Computed values

We ran r2SCAN+rVV10 on KSnAs (P6_3mc) and found that its G-modulus is 20 GPa and its Young's modulus E is 49 GPa. When Ag2CuSbO4 (P1) is calculated with SevenNet-0 (machine-learned potential), the E_form is -0.6 eV/atom. We ran r2SCAN+rVV10 shifted to the HSE06 gap on Sr2P7I (P2_13) and found that its E_onset (direct absorption, α = 10/μm) is 3.04 eV, its absorption coefficient at 589 nm from direct transitions is 0.00 per μm and its theoretical maximum power conversion efficiency of a 0.5 μm thick solar cell from direct absorption is 6.5 %. When Y2InPb3 (Cmmm) is calculated with r2SCAN, the mean Bader charge on yttrium atoms is 1.51 e, the mean Bader charge on indium atoms is -0.39 e and the mean Bader charge on lead atoms is -0.88 e.